{"compound": "Cu2CdSnS4(103) [I-42m]/ScAl3N4(010) [Cm] [wurtzite (11-20)] interface", "method": "r²SCAN+rVV10 with HSE06 band edges", "VBM of Cu2CdSnS4 relative to ScAl3N4 [eV]": 1.44, "CBM of Cu2CdSnS4 relative to ScAl3N4 [eV]": -2.53}
{"compound": "CoIr2Te6", "space_group": "C2/m, monoclinic", "method": "DFT (r2SCAN)", "average Co Bader charge [e]": 0.21, "average Ir Bader charge [e]": -0.39, "average Te Bader charge [e]": 0.10}
{"compound": "Mg3Ru3Al2B16", "space_group": "P-62m, hexagonal", "method": "hybrid DFT (HSE06)", "computed energy gap [eV]": 0.00}
{"compound": "K4HI2Cl", "space_group": "P2/m, monoclinic", "method": "r²SCAN+rVV10", "average K Bader charge [e]": 0.82, "average H Bader charge [e]": -0.80, "average I Bader charge [e]": -0.82, "average Cl Bader charge [e]": -0.86}
{"compound": "AgCoF6", "space_group": "P-1, triclinic", "method": "DFT (r2SCAN)", "maximum local magnetic moment [μB]": 0.82, "magnetization [T]": 0.24}
{"compound": "Zr3ZnAl3", "space_group": "C2/m, monoclinic", "method": "DFT (r2SCAN)", "main component V_zz of the EFG tensor at Zn [×10²¹ V/m²]": -4.66, "(V_xx − V_yy)/V_zz at the Zn site": 0.20, "magnitude of e²qQ/h at the Zn site [MHz]": 13.8, "position of the highest-frequency peak in the zinc NQR spectrum [MHz]": 4.09}
{"compound": "Zn16ReP7N24", "space_group": "P1", "system": "no spin", "method": "r²SCANh", "ΔE_f [eV per atom]": -0.44}
{"compound": "Cu2ZnCl4", "space_group": "I-42m, tetragonal", "method": "SCAN+rVV10", "mean atomic volume [A^3/atom]": 20.8}
{"compound": "Mg2(O2)F5", "space_group": "Cmmm, orthorhombic", "method": "DFT (r2SCAN)", "remark": "has imaginary modes; without LO-TO splitting", "highest Γ-point phonon frequency [cm^-1]": 1792}
{"compound": "K2Fe(SO4)2·2H2O", "space_group": "P-1, triclinic", "method": "r²SCAN+U", "computed lowest direct bandgap [eV]": 3.65}
{"compound": "orthorhombic potassium thioantimonate", "method": "r²SCAN+rVV10 and r²SCAN", "C11 [GPa]": 32.0, "C12 [GPa]": 15.5, "C13 [GPa]": 10.3, "C22 [GPa]": 31.2, "C23 [GPa]": 7.3, "C33 [GPa]": 44.7}
{"compound": "YRh2GaPb", "space_group": "P4/nmm, tetragonal", "method": "DFT (PBEsol)", "mass per unit volume [g/cm3]": 9.697, "average nearest-neighbor distance [Å]": 2.678, "lattice constant a [Å]": 4.157, "lattice parameter c [Å]": 11.33, "mean distance d_avg of the 5 nearest atoms from the Pb site [Å]": 2.643}